According to DFT-PBEsol, TaNbN2 (space group P-6, no. 174) has a volume of the conventional unit cell of 134.9 Å³ and a number of formula units Z of 3.
At the DFT-PBE level, Hf2CO (space group P-3m1, no. 164) shows a volume of the conventional unit cell of 49.39 Å³ and a number of formula units Z of 1.
At the EAM (force field) level, PtCu4Ni2 (space group P-1, no. 2) shows a volume of the conventional unit cell of 80.42 Å³ and a number of atoms in the cell of 7.
According to DFT-PBEsol, BaSrTi2O6 (space group Fm-3m, no. 225) has a volume of the conventional unit cell (40 atoms) of 488.5 Å³.
According to DFT (r2SCAN), Mg3TiO5 (space group C2/c, no. 15) has a volume of the conventional unit cell (144 atoms) of 1469 Å³.
At the DFT (r2SCAN) level, YMg2Pd9 (space group R-3m, no. 166) shows a volume of the conventional unit cell (hexagonal axes, 36 atoms) of 620.6 Å³ and a volume per atom of 17.24 Å³.
At the DFT (LDA) level, BaSrGa2Si2 (space group P4mm, no. 99) shows a volume of the conventional unit cell of 148.8 Å³ and a number of formula units Z of 1.
According to r2SCAN+rVV10, NaAg2SI (space group Fmm2, no. 42) has a volume of the conventional unit cell of 957.6 Å³, a number of formula units Z of 8 and a volume per atom of 23.94 Å³.